First-principles data

Compound  Symmetry  Theory  Result
Ni2CuAl4  R-3m  r2SCAN meta-GGA  unit cell volume (hexagonal axes) 279.6 Å³; number of formula units Z 3
Sc3C  Immm  r2SCAN+SOC  unit cell volume (8 atoms) 156.8 Å³; volume per atom 19.60 Å³
GeI₂  P4₂/mnm, tetragonal  GGA-PBE  unit cell volume 230.0 Å³; number of atoms in the cell 6; volume per atom 38.34 Å³
BeCa₃O₄  I4̄2m, tetragonal  MS-PBEl  unit cell volume (16 atoms) 219.1 Å³
TiSb₂  I4/mcm, tetragonal  r2SCAN+rVV10  unit cell volume (Z = 4) 257.0 Å³
Cs₂SnBr₄Cl₂  I4/mmm, tetragonal  r2SCAN meta-GGA  unit cell volume (Z = 2) 633.2 Å³
Zn₃STe₂  P3̄m1, trigonal  GGA-PBEsol  unit cell volume (6 atoms) 121.7 Å³
beta-tridymite SiO₂  P6₃/mmc, hexagonal  AM05  unit cell volume (Z = 4) 205.9 Å³; volume per atom 17.16 Å³